[r2SCAN with HSE06 band edges] Ag2 Ga1 S4 Y1 (space group P1, no. 1): n-type doping limit (E_CBM − EF) = 0.88 eV
[DFT (r2SCAN)] Nb10Ge6N (space group P-31m): plasma frequency = 3.09 eV, Fermi velocity vF (rms) = 3.15 ×10⁵ m/s, ρ0λ product = 17.3 ×10⁻¹⁶ Ω m², lowest free-carrier plasma energy = 2.91 eV, plasma frequency along the direction where it is highest = 3.43 eV, resistivity–mean free path product along the best axis = 14.6 ×10⁻¹⁶ Ω m²